formula; space group; functional; result
TlFeCrS3; P21/m; r2SCAN; magnetic moment 0.17 μB per atom
tetragonal ZnGa2SiAs4; No. 121; r2SCAN; lattice thermal conductivity along the most conductive direction at 300 K (BTE, r2SCAN) 25.02 W/m·K
tetragonal MnIr5Ga4; No. 123; r2SCAN; magnetic moment 0.00 μB per atom
hexagonal La(0001) on top of monoclinic Ta2Se3(10-1); -; r2SCAN+rVV10; "work of separation 1.85 J m⁻²; minimum atom–atom distance between film and substrate 2.89 Å; CPD -1.21 eV"